DFT results

r2SCAN predicts that Si replacing Hf next to Lu replacing Hf in monoclinic hafnia (remark: some electrons of Lu_Hf–Si_Hf(-2) may be the host's own; some electrons of Lu_Hf–Si_Hf(-3) may be the host's own) has an E(2-/3-) - E_VBM of 4.59 eV.
DD-RSH-CAM predicts that an O monovacancy in cubic barium indium tantalate (Fm3̄m) (remark: further charges may be stable) has an E(-/2-) - E_VBM of 6.10 eV and an E_CBM - E(-/2-) of 1.06 eV.
r2SCAN with HSE06 band edges gives interstitial H in ZnAlAsS (R3m) an E(+/-) - E_VBM of 1.07 eV and an E_CBM - E(+/-) of 1.20 eV.
HSE06 predicts that C replacing N in orthorhombic InGa₂N₃ (Cmc2₁) (site 4a at 0 0.19 0.59) (remark: further charges may be stable) has an E(0/-) - E_VBM of 0.87 eV and an E_CBM - E(0/-) of 1.29 eV.